DFT results

According to r²SCAN+U, CeSrLiCl₆ (P3̄1c) has a volume per atom of 29 Å³/atom.

According to r2SCAN meta-GGA, GaSO₄F (C2/c) (at a temperature of 600 K) has a cutoff frequency for 50% of the phonon heat transport in 100 nm grains of 87 cm^-1 and a cutoff frequency for 90% of the phonon heat transport in 100 nm grains of 344 cm^-1.

At the r²SCAN with spin–orbit coupling level, Au₂Ni₁₅La₂ (R3̄m) shows a magnetic anisotropy energy density of 0.64 MJ/m³, a MCA energy of 0.068 meV per magnetic atom, an anisotropy field of 5.1 T, a hardness parameter κ of 2.87, an upper bound on (BH)_max of 19 kJ/m³ and a magnetic polarization J (spin only) of 0.31 T.

At the PET-OMat-S (machine-learned potential) level, TiNb2Si2C5 (R3m) (on the lattice of HfNb2Si2C5) shows a frequency of the lowest Γ-point optical mode (negative values denote imaginary frequencies) of 67.18 cm^-1.

At the r2SCAN meta-GGA level, Pd₃Te₂ (Cmcm) shows a closest Pd–Te contact distance of 2.66 angstrom.

According to DFT-LDA, InZnTiNb (P4mm) (at the lattice parameters of HfTiZnIn) has a D(E) averaged from about 0.2 eV below to about 0.2 eV above E_F of 0.708 states/eV per atom and an avg. Fermi velocity v_F of 3.008 10⁵ m/s.

According to r2SCAN meta-GGA, Pd₅Cr (P6̄2m) has a principal EFG component V_zz at the Cr site of -0.22 ×10²¹ V/m², a η of the EFG at Cr of 0.00, a Cr quadrupolar coupling constant C_Q (absolute value) of 0.809 MHz and a position of the highest-frequency peak in the chromium NQR spectrum of 0.404 MHz.

According to r²SCAN shifted to the HSE06 gap with spin–orbit coupling, Bi₂Ge₂O₇ (C2/m) has a refractive index n for 589 nm light polarised normal to (001) of 2.12, a real part of the refractive index for E ∥ b at 589 nm of 2.16 and a refractive index along the a axis at 589 nm of 2.24.

According to r2SCAN meta-GGA, Ra₃Nb₂O₁₈P₄ (P1̄) has a mean Bader basin volume V_Bader of Ra of 29.3 Å3, a mean Bader basin volume V_Bader of Nb of 9.1 Å3, a mean Bader basin volume V_Bader of P of 2.8 Å3 and a mean Bader basin volume V_Bader of O of 16.7 Å3.

At the r²SCAN shifted to the HSE06 gap level, ULiNa₂Se₄ (Fmmm) shows a refractive index along the a axis at 589 nm of 2.81, a real part of the refractive index for E ∥ b at 589 nm of 2.92 and a refractive index n_c at 589 nm of 3.04.

At the HSE06 hybrid DFT level, interstitial H in Sr7Zr(BO3)6 (R-3) shows an E(-/+) - E_VBM of 3.57 eV and an E_CBM - E(-/+) of 2.29 eV.

According to r2SCAN meta-GGA, Ga₃Cu₂Hf (Cmmm) has a mean imaginary part of the interband dielectric function from 800 to 2500 nm of 25.

According to r2SCAN meta-GGA, Sr2Au3Al5 (Ibam) has an absorption cross section per particle volume (C_abs/V) for a small sphere immersed in water, 400 to 700 nm of 24 μm²/μm³ and an absorption cross section per particle volume (C_abs/V) for a small sphere immersed in water, 700 to 1350 nm of 5.5 μm²/μm³.

According to vdW-DF, InScY₂N₄ (Cmmm) (at 8 gigapascals) has a volume per atom of 13 Å³/atom.

At the r²SCAN+rVV10 level, Ga₂Ag₂Te₃S (C2) shows a shear elastic modulus of 17.1 GPa, a Young's modulus of 46.1 GPa, a transverse contraction ratio of 0.34, a D_calc of 5.79 g/cm³, a bulk modulus (K) of 48.6 GPa and an A^U of 1.0.

At the r2SCAN meta-GGA level, 3R-RhAgO₂ shows a splitting of the top two valence bands of 0.22 eV.

According to r2SCAN meta-GGA, AuTi₄C₂Sb (P6̄m2) has an imaginary dielectric function ε_2 (interband only) at 3 eV of 12 and an imaginary dielectric function ε_2 (interband only) at 5 eV of 12.

According to r2SCAN meta-GGA, Zn₃Li₂Ge₆O₁₆ (P2₁) has a shear elastic modulus of 71 GPa and a Young's modulus of 184 GPa.

At the r²SCAN+U level, Ba2MgFe2B2P4O18 (P1) shows an E_above_hull of 10 meV/atom and a D_calc of 3.99 g/cm³.

According to PET-OMat-S (machine-learned potential), Ag₅Eu₄Sr (P4/mmm) has a volume per atom of 29 Å³/atom.

According to MS1, Al₂Ir₂FeMnNb₂ (P4̄m2) (biaxially strained by +0.75% in the (001) plane) has a computed E_g of 0.0 eV.

According to r2SCAN meta-GGA, AlGa₂AuCa (Imm2) has a computed E_g of 0.0 eV.

At the HSE06@PBE level, CaI₂ (P4₂/mnm) shows a computed E_g of 4.6 eV. Measurements on CaI2 (P-3m1) find a band gap of 6.0 eV.

According to r²SCAN+U, IrMnSrO₆ (P312) (at a temperature of 600 K) has an a-axis phonon thermal conductivity κ_ph of 4.1 W m-1 K-1, a phonon thermal conductivity along b of 4.1 W m-1 K-1 and a lattice thermal conductivity along the c axis of 2.1 W m-1 K-1.

According to r²SCAN+rVV10 shifted to the HSE06 gap, C₁₅H₁₄N₂ (Fdd2) has a refractive index along the a axis at 589 nm of 1.67, a real part of the refractive index for E ∥ b at 589 nm of 1.79 and a refractive index n_c at 589 nm of 2.67.

At the r²SCAN+rVV10 level, Nb₂GaC (0001) (P6₃/mmc) deposited on ZrO₂ (111) (Fm3̄m) shows a minimum atom–atom distance between film and substrate of 2.17 angstrom and an interface dipole potential of 0.881 eV.

According to r2SCAN meta-GGA, MoW₂Nb₃ (P2/m) has a frequency of the lowest Γ-point optical mode (negative values denote imaginary frequencies) of 105.1 cm^-1.

At the HSE06 hybrid DFT level, a neutral interstitial hydrogen atom in GaRhLa (P4/nmm) (24-atom supercell, referenced to the pure elements) (remark: doubtful: it includes the strain energy of another functional's geometry) shows an E_form of -0.7 eV.

According to GGA-PBEsol, CaLuSe2 (R-3m) has a D(E) averaged from about 0.2 eV below to about 0.2 eV above E_F of 0.335 states/eV per atom, an avg. Fermi velocity v_F of 6.813 10⁵ m/s, a G_H of 43.59 GPa, an aggregate Young's modulus Y (VRH) of 108.4 GPa, an elastic modulus C11 of 126.0 GPa and an elastic modulus C12 of 33.61 GPa.

At the PET-OMat-S+D3(BJ) (machine-learned potential) level, C₂H₉N₄Te₄P (Cc) shows a frequency of the lowest Γ-point optical mode (negative values denote imaginary frequencies) of 15.92 cm^-1.

At the r2SCAN meta-GGA level, GaAu₃Y (Pnma) shows a number of electrons in occupied 4p states per Ga atom of 2.6 and a Ga 4p-band center vs. E_F (occupied states) of -3.60 eV.

At the HSE06 hybrid DFT level, an oxygen vacancy in GaScBi₂O₆ (P2₁/c) (crystallographic site 4e, x/a = 0.15, y/b = 0.19, z/c = 0.45) (remark: further charges may be stable) shows an E(2-/2+) - E_VBM of 2.61 eV and an E_CBM - E(2-/2+) of 1.32 eV.